crystal, space group, method, result
orthorhombic WPd₄Au, "Pmmm, no. 47", SevenNet-0 (machine-learned potential), unit-cell volume 94.81 Å³; number of formula units Z 1
cubic CoCuAl₂, "Fm3̄m, no. 225", DFT (PBEsol), volume of the conventional unit cell 192.0 Å³; number of atoms in the cell 16